Simulation summary

PBEsol run on Zn₂STe [P3m1] finished: wavenumber of the lowest-lying optical phonon at the Brillouin zone centre (negative if imaginary) = 47.56 1/cm, lattice thermal conductivity (κxx + κyy + κzz)/3 at room temperature = 9.254 W/m·K, phonon thermal conductivity perpendicular to the c-axis at room temperature = 10.13 W/m·K, average lattice thermal conductivity of the isotopically pure crystal at room temperature = 9.630 W/m·K
optB86b-vdW run on chlorosilane [Cmc2₁] finished: magnetization M = 0.00 Bohr magnetons per atom
PBE+D3(BJ) run on 3R-MoSSe [R3m], ultrathin sheet, 1-layer-thick film finished: energy of cleavage = 0.57 J/m^2
r2SCAN run on Ca₅In₂Sb₆ [Pbam] finished: formation energy from the elements = -0.94 eV per atom